MgMn<sub>5</sub>Ti(PO<sub>4</sub>)<sub>6</sub> (space group #1)
functional: HSE06 hybrid DFT
largest sphere-integrated Mn moment magnitude: 4.30 μ_B

RbBaZnF6 (space group Imma)
functional: HSE06 hybrid DFT
largest sphere-integrated Zn moment magnitude: 0.31 μ_B
largest sphere-integrated F moment magnitude: 0.17 μ_B

SrCa<sub>2</sub>Rh<sub>3</sub>O<sub>8</sub> (space group #160)
functional: HSE06 hybrid DFT
largest sphere-integrated Rh moment magnitude: 0.19 μ_B

lead manganese tungstate (space group Pnma, orthorhombic)
functional: HSE06 hybrid DFT
largest sphere-integrated Mn moment magnitude: 4.21 μ_B

Cr3O(PO4)3 (space group P21/m)
functional: HSE06 hybrid DFT
largest sphere-integrated Cr moment magnitude: 2.34 μ_B
largest sphere-integrated O moment magnitude: 0.20 μ_B

BeGaVO<sub>4</sub> (space group #63)
functional: HSE06 hybrid DFT
largest sphere-integrated V moment magnitude: 1.51 μ_B

Na<sub>4</sub>AgTeO<sub>6</sub> (space group #15)
functional: HSE06 hybrid DFT
largest sphere-integrated Ag moment magnitude: 0.45 μ_B
largest sphere-integrated O moment magnitude: 0.14 μ_B

WSe<sub>6</sub>ICl<sub>6</sub> (space group #2)
functional: HSE06 hybrid DFT
largest sphere-integrated W moment magnitude: 0.59 μ_B

Tl2MgRh3F12 (space group R-3m)
functional: HSE06 hybrid DFT
largest sphere-integrated Rh moment magnitude: 0.26 μ_B

Co(VO)<sub>2</sub>(PO<sub>4</sub>)<sub>2</sub>·4H<sub>2</sub>O (space group #2)
functional: HSE06 hybrid DFT
largest sphere-integrated Co moment magnitude: 2.64 μ_B
largest sphere-integrated V moment magnitude: 0.72 μ_B

Ba2CoB6O12 (space group R-3)
functional: HSE06 hybrid DFT
largest sphere-integrated Co moment magnitude: 2.67 μ_B

KCu<sub>2</sub>PdBr<sub>8</sub> (space group #2)
functional: HSE06 hybrid DFT
largest sphere-integrated Cu moment magnitude: 0.50 μ_B
largest sphere-integrated Pd moment magnitude: 0.42 μ_B

C<sub>14</sub>H<sub>24</sub>CuN<sub>2</sub>O<sub>10</sub>S<sub>4</sub> (space group #2)
functional: HSE06 hybrid DFT
largest sphere-integrated Cu moment magnitude: 0.75 μ_B

CaLaAgFeO<sub>6</sub> (space group #1)
functional: HSE06 hybrid DFT
largest sphere-integrated Fe moment magnitude: 3.29 μ_B

Na2AgCeBr6 (space group C2)
functional: HSE06 hybrid DFT
largest sphere-integrated Ce moment magnitude: 0.99 μ_B

PrSmBr5 (space group P21/m)
functional: HSE06 hybrid DFT
remark: 4f moments left out
largest sphere-integrated Sm moment magnitude: 0.17 μ_B
largest sphere-integrated Pr moment magnitude: 0.16 μ_B

Y<sub>4</sub>NiTe<sub>3</sub> (space group #65)
functional: HSE06 hybrid DFT
largest sphere-integrated Ni moment magnitude: 0.36 μ_B
largest sphere-integrated Y moment magnitude: 0.13 μ_B

K<sub>2</sub>RaU<sub>2</sub>O<sub>7</sub> (space group #139)
functional: HSE06 hybrid DFT
largest sphere-integrated U moment magnitude: 0.82 μ_B

NaMnNpBr<sub>6</sub> (space group #163)
functional: HSE06 hybrid DFT
largest sphere-integrated Mn moment magnitude: 4.56 μ_B
largest sphere-integrated Np moment magnitude: 3.77 μ_B

Fe<sub>2</sub>B<sub>2</sub>O<sub>5</sub> (space group #1)
functional: HSE06 hybrid DFT
largest sphere-integrated Fe moment magnitude: 3.45 μ_B

Cu<sub>3</sub>As<sub>4</sub>O<sub>6</sub>F<sub>6</sub> (space group #8)
functional: HSE06 hybrid DFT
largest sphere-integrated Cu moment magnitude: 0.83 μ_B

C<sub>14</sub>H<sub>20</sub>CoSi<sub>2</sub> (space group #4)
functional: HSE06 hybrid DFT
largest sphere-integrated Co moment magnitude: 0.89 μ_B

Ba4Bi3NiO12 (space group Im-3m)
functional: HSE06 hybrid DFT
largest sphere-integrated Ni moment magnitude: 1.70 μ_B

Cr<sub>2</sub>SnPoO<sub>8</sub> (space group #65)
functional: HSE06 hybrid DFT
largest sphere-integrated Cr moment magnitude: 2.41 μ_B